[r2SCAN meta-GGA] RhGe in Pnma: superconducting transition temperature for μ* = 0.10 = 3.1 K, superconducting transition temperature for μ* = 0.16 = 1.4 K
[PBEsol+SOC] SnHf2C MAX phase: superconducting transition temperature for μ* = 0.10 = 0.27 K, superconducting transition temperature for μ* = 0.16 = 0.00 K
[r2SCAN meta-GGA] AlPtZr in P-62m: superconducting transition temperature for μ* = 0.10 = 2.3 K, superconducting transition temperature for μ* = 0.16 = 0.85 K
[r2SCAN meta-GGA] Ti3GeO in Cmcm: superconducting transition temperature for μ* = 0.10 = 2.0 K, superconducting transition temperature for μ* = 0.16 = 0.41 K
[r2SCAN meta-GGA] YMg2ZrAu4 in P4/mmm: superconducting transition temperature for μ* = 0.10 = 2.3 K, superconducting transition temperature for μ* = 0.16 = 1.2 K
[r2SCAN meta-GGA] W2C in Pbcn: superconducting transition temperature for μ* = 0.10 = 8.6 K, superconducting transition temperature for μ* = 0.16 = 5.1 K
[r2SCAN meta-GGA] Sn2Zn2Ba in P4/nmm: superconducting transition temperature for μ* = 0.10 = 0.23 K, superconducting transition temperature for μ* = 0.16 = 0.00 K
[PBEsol+SOC] WN in Cm: superconducting transition temperature for μ* = 0.10 = 0.00 K, superconducting transition temperature for μ* = 0.16 = 0.00 K
[r2SCAN meta-GGA] Ni6YGe4 in P-6m2: superconducting transition temperature for μ* = 0.10 = 0.17 K, superconducting transition temperature for μ* = 0.16 = 0.00 K
[r2SCAN meta-GGA] NbHf2C3 in P-3m1: superconducting transition temperature for μ* = 0.10 = 5.0 K, superconducting transition temperature for μ* = 0.16 = 1.7 K
[PBEsol+SOC] hexagonal WC in P-6m2: superconducting transition temperature for μ* = 0.10 = 0.00 K, superconducting transition temperature for μ* = 0.16 = 0.00 K
[r2SCAN meta-GGA] Ga2CuSc in Cmcm: superconducting transition temperature for μ* = 0.10 = 0.16 K, superconducting transition temperature for μ* = 0.16 = 0.00 K
[PBEsol+SOC] CuTe2 in Pa-3: superconducting transition temperature for μ* = 0.10 = 1.2 K, superconducting transition temperature for μ* = 0.16 = 0.33 K
[r2SCAN meta-GGA] In8Mg3Ba3 in Immm: superconducting transition temperature for μ* = 0.10 = 0.10 K, superconducting transition temperature for μ* = 0.16 = 0.00 K
[r2SCAN meta-GGA] Al3Sc in P6_3/mmc: superconducting transition temperature for μ* = 0.10 = 0.00 K, superconducting transition temperature for μ* = 0.16 = 0.00 K
[PBEsol+SOC] LuIr2 in Fd-3m: superconducting transition temperature for μ* = 0.10 = 2.1 K, superconducting transition temperature for μ* = 0.16 = 0.78 K